Computed values

Q: What does DFT-r2SCAN give for La2MgPd4Sn3 (space group P-4m2)?
A: The absorption of a small sphere in water (400 to 700 nm) is 24 μm²/μm³ and the absorption of a small sphere in water (700 to 1350 nm) is 7.7 μm²/μm³.

Q: What does DFT-r2SCAN give for Sc6GaAl (space group P4/mmm, tetragonal)?
A: The absorption of a small sphere in water (400 to 700 nm) is 24 μm²/μm³ and the absorption of a small sphere in water (700 to 1350 nm) is 4.7 μm²/μm³.

Q: What does DFT-r2SCAN give for NiBiSb (space group Pmn21)?
A: The absorption of a small sphere in water (400 to 700 nm) is 11 μm²/μm³ and the absorption of a small sphere in water (700 to 1350 nm) is 3.8 μm²/μm³.

Q: What does DFT-r2SCAN give for CsGa7 (space group R-3m, rhombohedral)?
A: The absorption of a small sphere in water (400 to 700 nm) is 8.2 μm²/μm³ and the absorption of a small sphere in water (700 to 1350 nm) is 2.2 μm²/μm³.

Q: What does DFT-r2SCAN give for HoCuSb2 (space group P4/nmm)?
A: The absorption of a small sphere in water (400 to 700 nm) is 13 μm²/μm³ and the absorption of a small sphere in water (700 to 1350 nm) is 6.0 μm²/μm³.

Task: estimate the DFT-r2SCAN result for Ta3Nb2Pt (space group P4/mmm, tetragonal).
Answer: absorption of a small sphere in water (400 to 700 nm) 15 μm²/μm³ and absorption of a small sphere in water (700 to 1350 nm) 3.5 μm²/μm³

Task: estimate the DFT-r2SCAN result for HfTiNi4Al2 (space group P4/mmm, tetragonal).
Answer: absorption of a small sphere in water (400 to 700 nm) 13 μm²/μm³ and absorption of a small sphere in water (700 to 1350 nm) 9.3 μm²/μm³

Q: What does DFT-r2SCAN give for ZrTaSb (space group I4/mmm, tetragonal)?
A: The absorption of a small sphere in water (400 to 700 nm) is 15 μm²/μm³ and the absorption of a small sphere in water (700 to 1350 nm) is 5.1 μm²/μm³.

Task: estimate the DFT-r2SCAN result for Y3Ag4Si4 (space group Immm, orthorhombic).
Answer: absorption of a small sphere in water (400 to 700 nm) 12 μm²/μm³ and absorption of a small sphere in water (700 to 1350 nm) 5.5 μm²/μm³

Q: What does DFT-r2SCAN give for Hf2ZrZn (space group P2/m, monoclinic)?
A: The absorption of a small sphere in water (400 to 700 nm) is 12 μm²/μm³ and the absorption of a small sphere in water (700 to 1350 nm) is 4.3 μm²/μm³.

Task: estimate the DFT-r2SCAN result for SrIr2Si2 (space group P4/nmm).
Answer: absorption of a small sphere in water (400 to 700 nm) 20 μm²/μm³ and absorption of a small sphere in water (700 to 1350 nm) 5.9 μm²/μm³

Q: What does r2SCAN+rVV10 give for KZnBi (space group P63/mmc, hexagonal)?
A: The absorption of a small sphere in water (400 to 700 nm) is 7.8 μm²/μm³ and the absorption of a small sphere in water (700 to 1350 nm) is 2.6 μm²/μm³.